According to r2SCAN, MgTi4Se8 [R-3m, No. 166] has a formation energy relative to the convex hull of 20 meV/atom, a cohesive energy per atom of 4.46 eV/atom, a DOS at E_F of 0.47 per eV per atom, a band value of the electronic specific heat coefficient of 14.6 mJ/(mol K²) and a ρ_calc of 4.84 g/cm^3.
According to r2SCAN, Sc4PtGa3 [P4/mmm, No. 123] has a formation energy relative to the convex hull of 47 meV/atom, a cohesive energy per atom of 4.60 eV/atom, a DOS at E_F of 0.36 per eV per atom, a band value of the electronic specific heat coefficient of 6.72 mJ/(mol K²), a ρ_calc of 6.58 g/cm^3 and a DFT+SOC formation energy of -0.808 eV/atom.
According to r2SCAN+rVV10, CrTeS4 [P2/m, No. 10] has a phonon contribution to the entropy (T = 50 K) of 12.6 J/(mol K), a phonon contribution to the entropy (T = 100 K) of 45.0 J/(mol K), a phonon contribution to the entropy (T = 200 K) of 112.8 J/(mol K), a phonon contribution to the entropy (T = 298 K) of 163.8 J/(mol K), a phonon contribution to the entropy (T = 600 K) of 262.8 J/(mol K) and a phonon contribution to the entropy (T = 1000 K) of 338.4 J/(mol K).
According to PBEsol+DMFT, V3C2N [Immm] (+1% biaxial strain in the (001) plane) has a Sommerfeld parameter γ of 12.120 mJ/(mol K²).
According to r2SCAN+rVV10, a-Al0.39Si0.31Hf0.21Zr0.09O0.722N0.722 (remark: a learned potential made the glass) has a phonon entropy at 300 K of 1.74 k_B per atom and a zero-point vibrational energy (ZPVE) of 89.9 meV/atom.
At the r2SCAN level, ScZr2Rh2 [Cmcm, No. 63] shows a formation energy relative to the convex hull of 65 meV/atom, a cohesive energy per atom of 5.98 eV/atom, a DOS at E_F of 0.57 per eV per atom, a band value of the electronic specific heat coefficient of 6.75 mJ/(mol K²) and a ρ_calc of 7.86 g/cm^3.
According to r2SCAN, Hf6FeSn2 [P-62m, No. 189] has a formation energy relative to the convex hull of 0.0 meV/atom, a cohesive energy per atom of 5.80 eV/atom, a DOS at E_F of 0.73 per eV per atom, a band value of the electronic specific heat coefficient of 15.48 mJ/(mol K²), a ρ_calc of 12.18 g/cm^3 and a DFT+SOC formation energy of -0.320 eV/atom.
According to r2SCAN+rVV10, Sc5Sb4Te [I4/m] has a formation energy relative to the convex hull of 2 meV/atom, a cohesive energy per atom of 4.67 eV/atom, a DOS at E_F of 0.26 per eV per atom, a band value of the electronic specific heat coefficient of 6.1 mJ/(mol K²), a ρ_calc of 5.55 g/cm^3 and a DFT+SOC formation energy of -1.196 eV/atom.